Calculated properties

compound, symmetry, theory, result
tetragonal CuPt4Nb5, P4/mmm, r2SCAN meta-GGA, E_hull 44 meV/atom; cohesion energy 6.42 eV per atom; DOS(E_F) 0.60 per eV per atom; band-structure Sommerfeld coefficient γ_band 14.2 mJ/(mol K²); theoretical density 13.67 g/cm^3; DFT+SOC formation energy -0.539 eV per atom
rhombohedral Sn3TeSe8, R-3m, r2SCAN+rVV10, E_hull 14 meV/atom; cohesion energy 3.20 eV per atom; DOS(E_F) 0.05 per eV per atom; band-structure Sommerfeld coefficient γ_band 1.3 mJ/(mol K²); theoretical density 5.72 g/cm^3; DFT+SOC formation energy -0.315 eV per atom
orthorhombic Sn4AuSb, Cmcm, r2SCAN meta-GGA, E_hull 118 meV/atom; cohesion energy 3.11 eV per atom; DOS(E_F) 0.43 per eV per atom; band-structure Sommerfeld coefficient γ_band 6.12 mJ/(mol K²); theoretical density 8.32 g/cm^3; DFT+SOC formation energy 0.059 eV per atom
tetragonal BiGaCo2Nb2, I-42d, r2SCAN meta-GGA, C_V at 50 K 30.6 J/(mol K); C_V at 100 K 84.0 J/(mol K); C_V at 200 K 126.6 J/(mol K); C_V at 298 K 138.6 J/(mol K); C_V at 600 K 147.0 J/(mol K); C_V at 1000 K 148.8 J/(mol K)